Calculated properties

Measurements on unstrained TiCr2 (hexagonal, P63/mmc) find a = 4.932 Å.
Q: What does r2SCAN give for C14 TiCr2 (P63/mmc) (-1% biaxial strain in the (0001) plane)?
A: The lattice constant a is 4.806 Å, the lattice constant c is 7.866 Å, the density is 6.409 g/cm³, the mean distance to the nearest neighbour is 2.513 Å, the shortest distance from Ti to its first shell of neighbours is 2.796 Å and the longest distance from Ti to its first shell of neighbours is 2.981 Å.

Task: estimate the r2SCAN result for Ni₂IrPd (No. 123).
Answer: unscreened plasma energy of free electrons 4.06 eV, least unscreened plasma energy over polarisations 2.03 eV, lowest plasmon 23.23 eV, plasmonic quality −ε1/ε2 at 633 nm 0.87, sunlight absorbed by an opaque piece 22 % and daylight through a 10 nm film 15 %